Task: estimate the r2SCAN result for NbV14W in No. 65.
Answer: convex hull distance ΔE_hull 27 meV/atom, cohesive energy 4.99 eV per atom, electronic density of states at the Fermi level N(EF) 1.14 per eV per atom, bare electronic specific heat coefficient γ 43.2 mJ/(mol K²), crystallographic density Dx 7.37 g cm⁻³ and heat of formation with spin-orbit effects included -0.002 eV per atom

Q: What does r²SCAN+rVV10 give for Rb6AuI3Br2 in No. 12?
A: The vibrational contribution to the entropy at 50 K is 184 J/(mol K), the vibrational contribution to the entropy at 100 K is 360 J/(mol K), the vibrational contribution to the entropy at 200 K is 559 J/(mol K), the vibrational contribution to the entropy at 298 K is 677 J/(mol K), the vibrational contribution to the entropy at 600 K is 886 J/(mol K) and the vibrational contribution to the entropy at 1000 K is 1038 J/(mol K).

Q: What does r²SCAN, harmonic give for Ba3SiO5 in No. 140?
A: The band-edge frequency ratio f_upper/f_lower of the first phononic bandgap calculated with r2SCAN (1 if no gap exists) is 1.16, the zero-point energy (r2SCAN) is 57.2 meV/atom and the S_vib(298 K, r2SCAN) is 248.4 J/(mol K).

Task: estimate the r2SCAN result for Sc7Rh2Bi2 in No. 44.
Answer: convex hull distance ΔE_hull 87 meV/atom, cohesive energy 4.64 eV per atom, electronic density of states at the Fermi level N(EF) 0.69 per eV per atom, bare electronic specific heat coefficient γ 17.9 mJ/(mol K²), crystallographic density Dx 6.20 g cm⁻³ and heat of formation with spin-orbit effects included -0.659 eV per atom

Q: What does r2SCAN give for Y2Mn12As7 in No. 174?
A: The convex hull distance ΔE_hull is 40 meV/atom, the cohesive energy is 3.76 eV per atom, the electronic density of states at the Fermi level N(EF) is 0.51 per eV per atom, the bare electronic specific heat coefficient γ is 25.4 mJ/(mol K²) and the crystallographic density Dx is 6.64 g cm⁻³.

Task: estimate the r2SCAN result for MnRhPdGe in No. 119.
Answer: convex hull distance ΔE_hull 95 meV/atom, cohesive energy 4.62 eV per atom, electronic density of states at the Fermi level N(EF) 0.37 per eV per atom, bare electronic specific heat coefficient γ 3.52 mJ/(mol K²) and crystallographic density Dx 9.81 g cm⁻³

Q: What does PBEsol give for ZrNiSi4 in No. 166?
A: The lowest optical phonon frequency at Γ (imaginary shown as negative) is 130.9 cm-1, the isotropically averaged linear thermal expansion coefficient (TEC) at 300 K is 8.214 ppm/°C, the linear thermal expansivity normal to the c-axis at 300 K is 7.597 ppm/°C, the linear thermal expansion coefficient parallel to the c axis at 300 K is 9.449 ppm/°C, the overall Grueneisen parameter (T = 300 K) is 1.490 and the constant-pressure heat capacity (Cp) at 300 K is 131.28 J/(mol K).

Task: estimate the PBEsol+DMFT result for SnTaMoS6 in No. 156.
Answer: Sommerfeld coefficient 7.101 mJ/(mol K²)